Simulation summary

BiHfBaNaO$_6$ (F$\bar{4}$3m) by PET-OMat-S (machine-learned potential) -> cell volume V (Z = 4) 590.8 Å³
L12 PdNi$_3$ by PET-OMat-S (machine-learned potential) -> cell volume V 47.99 Å³, number of formula units Z 1
Cd$_2$Ge$_2$As$_3$P (C2) by r2SCAN+rVV10 -> cell volume V (16 atoms) 387.2 Å³
Cu$_4$I$_2$BrCl (I$\bar{4}$2m) by r²SCAN -> cell volume V 384.8 Å³, number of formula units Z 2, volume per atom 24.05 Å³